Computed values

PET-MAD-S 1.6 (machine-learned potential) predicts that GeCuPF in P4/mmm, No. 123 has a cell volume of 59.44 Å³ and a number of atoms in the cell of 4.

r2SCAN meta-GGA predicts that Nb3ZnC in Cmcm, No. 63 has a volume of the unit cell of 296.6 Å³ and a number of atoms in the cell of 20.

r2SCAN meta-GGA predicts that rhombohedral K2Sn2O3 in R-3m has a unit cell volume (hexagonal axes, 21 atoms) of 446.6 Å³.

HSE06 hybrid DFT gives ScAlV2O6 in R3, No. 146 a cell volume V (hexagonal axes, 30 atoms) of 300.3 Å³.

DFT (PBE) predicts that ScAl3N4 in P3m1, No. 156 has a conventional cell volume of 92.66 Å³, a number of formula units Z of 1 and a volume per atom of 11.58 Å³.

r²SCAN0 gives Na2Ti2As2O in I4/mmm, No. 139 a conventional cell volume (14 atoms) of 254.0 Å³.

DFT (PBEsol) gives Ti4As5 in I4/m, No. 87 a unit cell volume (Z = 2) of 320.9 Å³.

PET-MAD-S 1.6 (machine-learned potential) gives TaC in Amm2, No. 38 a unit cell volume (4 atoms) of 46.22 Å³.